* orthorhombic Ba4Nb12O19 [Pmmm, #47]: DFT (r2SCAN) elastic shear modulus 106 GPa, Young's modulus (Y) 270 GPa
* trigonal Ca2LaSe3 [P-3m1, #164]: r2SCAN+rVV10 elastic shear modulus 37.0 GPa, Young's modulus (Y) 92.1 GPa, negative ratio of transverse to axial strain 0.24, density ρ 4.76 g/cc, bulk modulus of elasticity 60.1 GPa, universal elastic anisotropy (A_U) 1.0
* tetragonal MnFe4CoRh2 [P4mm, #99]: DFT (r2SCAN) elastic shear modulus 95 GPa, Young's modulus (Y) 244 GPa
* Be2C [Fm-3m]: r2SCAN+rVV10 elastic shear modulus 244 GPa, Young's modulus (Y) 526 GPa; vs experiment: Young's modulus = 344 GPa (ceramic, 298 K, hot pressed, 92% dense, 90-96% pure, flexure)
* orthorhombic Ba5Se4S [Immm, #71]: r2SCAN+rVV10 elastic shear modulus 24.1 GPa, Young's modulus (Y) 60.7 GPa, negative ratio of transverse to axial strain 0.26, density ρ 4.86 g/cc, bulk modulus of elasticity 41.7 GPa, universal elastic anisotropy (A_U) 1.1
* monoclinic Cu5Al [C2/m, #12]: DFT (r2SCAN) elastic shear modulus 52.8 GPa, Young's modulus (Y) 142 GPa, negative ratio of transverse to axial strain 0.35, density ρ 8.04 g/cc, bulk modulus of elasticity 155 GPa, universal elastic anisotropy (A_U) 3.3
* orthorhombic MgRhZn [Imma, #74]: DFT (r2SCAN) elastic shear modulus 57.1 GPa, Young's modulus (Y) 148 GPa, negative ratio of transverse to axial strain 0.30, density ρ 6.84 g/cc, bulk modulus of elasticity 121 GPa, universal elastic anisotropy (A_U) 0.34
* Ga8SnGeSb4Te2 [P-42m]: r2SCAN+rVV10 elastic shear modulus 32 GPa, Young's modulus (Y) 80 GPa